We ran r2SCAN+rVV10 on tetragonal Cs₂HgNiCl₆ [No. 139] and found that its total magnetic moment per atom is 0.00 μB/atom.
We ran DFT (PBE) on monoclinic LiNd₂WO₆ [No. 14] (remark: 4f moments left out) and found that its total magnetic moment per atom is 0.10 μB/atom.
When hexagonal potassium tetrahydridoborate (KBH₄) [No. 186] is calculated with DFT (PBE), the total magnetic moment per atom is 0.00 μB/atom.
When hexagonal LuIr₂B₂ [No. 180] is calculated with DFT (r2SCAN), the total magnetic moment per atom is 0.00 μB/atom.
We ran DFT (r2SCAN) on tetragonal NiBeSi [No. 129] and found that its total magnetic moment per atom is 0.00 μB/atom.
When orthorhombic RbCuZrSe₃ [No. 63] is calculated with r2SCAN+rVV10, the total magnetic moment per atom is 0.00 μB/atom.
We ran r2SCAN+U on NaCuMn2O6 [R3] (remark: the magnetic order is undecided) and found that its total magnetic moment per atom is 0.40 μB/atom.
We ran DFT (r2SCAN) on hexagonal Pd2Ge [P-62m] and found that its total magnetic moment per atom is 0.00 μB/atom.
When K3Nb2Cl15 [C2] is calculated with r2SCAN+rVV10, the total magnetic moment per atom is 0.00 μB/atom.
We ran DFT (r2SCAN) on tetragonal KNiMnS₂ [No. 129] (remark: the magnetic order is undecided) and found that its total magnetic moment per atom is 0.26 μB/atom.
When hexagonal RbCuSe [No. 194] is calculated with optB86b-vdW, the total magnetic moment per atom is 0.00 μB/atom.
We ran DFT (r2SCAN) on Cu2CrSnSe4 [Pm] and found that its total magnetic moment per atom is 0.38 μB/atom.
We ran DFT (PBE) on tetragonal SrAu₃Be [No. 99] and found that its total magnetic moment per atom is 0.00 μB/atom.
We ran DFT (r2SCAN) on hexagonal NbRuSi [No. 189] and found that its total magnetic moment per atom is 0.00 μB/atom.
We ran DFT (PBE) on rhombohedral YNbN₂ [No. 166] and found that its total magnetic moment per atom is 0.00 μB/atom.
When Y2TiAl3 [R-3m] is calculated with DFT (r2SCAN), the total magnetic moment per atom is 0.00 μB/atom.
When monoclinic LiBeB₂N₃ [No. 8] is calculated with DFT (r2SCAN), the total magnetic moment per atom is 0.00 μB/atom.
When orthorhombic AcGaO [No. 63] is calculated with DFT (r2SCAN), the total magnetic moment per atom is 0.00 μB/atom.
We ran r2SCAN+U on triclinic SrV₂(P₂O₇)₂ [No. 2] (remark: the magnetic order is undecided) and found that its total magnetic moment per atom is 0.19 μB/atom.
When monoclinic stannous orthophosphate (Sn₃(PO₄)₂) [No. 14] is calculated with r2SCAN+rVV10, the total magnetic moment per atom is 0.00 μB/atom.
When orthorhombic Au₂PbP₂ [No. 63] is calculated with r2SCAN+rVV10, the total magnetic moment per atom is 0.00 μB/atom.
When RbNaTe [P63/mmc] is calculated with DFT (r2SCAN), the total magnetic moment per atom is 0.00 μB/atom.
We ran DFT (r2SCAN) on triclinic Li₂PdCr₂O₈ [No. 2] and found that its total magnetic moment per atom is 0.00 μB/atom.
We ran r2SCANh on orthorhombic B₃C₂N₃ [No. 44] and found that its total magnetic moment per atom is 0.00 μB/atom.
When tetragonal cobalt monoaluminide (CoAl) [No. 123] (in the TaAl lattice) is calculated with DFT (PBE), the total magnetic moment per atom is 0.61 μB/atom.
When monoclinic MnRuO₄ [No. 14] is calculated with r2SCAN+U, the total magnetic moment per atom is 0.00 μB/atom.
When orthorhombic CsAgNd₂Te₄ [No. 63] is calculated with DFT (PBE) (remark: 4f moments left out), the total magnetic moment per atom is 0.00 μB/atom.
When orthorhombic Ag(AsF₆)F [No. 74] is calculated with DFT (r2SCAN), the total magnetic moment per atom is 0.00 μB/atom.
When NaTaNi2Sb2 [I-42d] is calculated with DFT (r2SCAN), the total magnetic moment per atom is 0.00 μB/atom.
When orthorhombic Y₅GaGe₂ [No. 63] is calculated with DFT (r2SCAN), the total magnetic moment per atom is 0.00 μB/atom.
We ran HSE03 on perovskite YVO₃ [No. 62] and found that its total magnetic moment per atom is 0.40 μB/atom.
We ran DFT (r2SCAN) on hexagonal HfIrGa [No. 189] (remark: the magnetic order is undecided) and found that its total magnetic moment per atom is 0.02 μB/atom.